DFT results

[DFT (r2SCAN)] F4PbSn (R-3m, #166): density = 6.59 g/cm³, cohesive energy = 4.01 eV/atom; vs measured: F4PbSn (tetragonal, P4/nmm): density 6.57 g/cm³ (X-ray density)